Calculated properties

r2SCAN with spin–orbit coupling gives InGa2Sb3 [Cc] (remark: The undoped crystal's own electrons and holes change the coefficient by 10 μV/K or more up to 10¹⁸ per cm³ at 300 K, up to 10¹⁹ at 600 K and up to 10¹⁹ at 900 K, and the second set's often at heavier doping and lower temperature too. Those values, of which some even have their sign reversed, hang on the gap, and on giving electrons and holes the same relaxation time. r2SCAN usually makes a gap too narrow. HSE06 gives these bands a gap of 0.40 eV) a Seebeck coefficient α without doping (third most conductive axis, T = 300 K) of -162 uV/K, a Seebeck coefficient α without doping (third most conductive axis, T = 600 K) of -116 uV/K and a Seebeck coefficient α without doping (third most conductive axis, T = 900 K) of -142 uV/K.